Computed values

NiTeF6 [R-3]
functional: r²SCAN+U
total magnetic moment per formula unit: 0.00 μB

TeO3 [Cmcm]
functional: r²SCAN+rVV10
total magnetic moment per formula unit: 0.00 μB

monoclinic Li₄Ni(PO₄)₂ [P2₁/c, #14]
functional: r²SCAN+U
remark: the magnetic order is undecided
total magnetic moment per formula unit: 0.00 μB

hexagonal TiVNi₆ [P-6m2, #187]
functional: r²SCAN
total magnetic moment per formula unit: 0.93 μB

FeOCl-type titanium(III) oxide chloride
functional: HSE06
total magnetic moment per formula unit: 0.00 μB

tetragonal ScRu₄B₄ [I4₁/acd, #142]
functional: r²SCAN
total magnetic moment per formula unit: 0.00 μB

Ag3O [P-31m]
functional: r²SCAN
total magnetic moment per formula unit: 0.00 μB

tetragonal Mn₃Co₄Ge [I4/mmm, #139]
functional: r²SCAN
total magnetic moment per formula unit: 13.02 μB

CsLiPaSe3 [Cmcm]
functional: r²SCAN+rVV10
total magnetic moment per formula unit: 0.00 μB

CsK2CrO3 [Cmcm]
functional: r²SCAN
total magnetic moment per formula unit: 0.00 μB

CoF2 [P42/mnm]
functional: r²SCAN
remark: not the ground state
total magnetic moment per formula unit: 3.0 μB

tetragonal MnFe₃Ni [I4mm, #107]
functional: GGA-PBEsol
remark: another spin order may be lower
total magnetic moment per formula unit: 8.33 μB

rhombohedral Mg₃In₂Se₆ [R3, #146]
functional: r²SCAN+rVV10
total magnetic moment per formula unit: 0.00 μB

cubic Mn₂NbSn [Fm-3m, #225]
functional: r²SCAN
total magnetic moment per formula unit: 5.49 μB

hexagonal stannic pyrophosphate [P6₃/m, #176]
functional: HSE06
total magnetic moment per formula unit: 0.00 μB

Re25Co3B12 [Pm]
functional: r²SCAN
total magnetic moment per formula unit: 0.00 μB